Simulation summary

crystal	space group	functional	remark	result
C1 Si9	Imm2	SevenNet-l3i5 (machine-learned potential)	-	volume of the unit cell 366.3 Å³; number of atoms in the cell 20; volume per atom 18.32 Å³
Mo1 O2 Zn1	R3̄m	r2SCAN+U	-	unit cell volume (hexagonal axes) 161.4 Å³; number of atoms in the cell 12
RhCo	Amm2	MACE-MPA-0 (machine-learned potential)	-	cell volume V (Z = 6) 154.2 Å³; volume per atom 12.85 Å³
Co2 Ir1	P6̄m2	GGA-PBEsol	not the ground state	unit cell volume (Z = 2) 71.35 Å³
Cu3 P1 Te4	P4̄3m	r2SCAN+SOC	-	cell volume V (Z = 1) 205.9 Å³
Bi4 S3 Te3	R3m	r2SCAN+rVV10	-	cell volume (hexagonal axes, 30 atoms) 913.2 Å³
chalcopyrite silver aluminum telluride	-	r²SCAN	-	volume of the conventional unit cell 491.7 Å³; number of formula units Z 4
Al₂Se₃ (aluminum selenide)	Cc	r²SCAN	-	unit cell volume (20 atoms) 504.6 Å³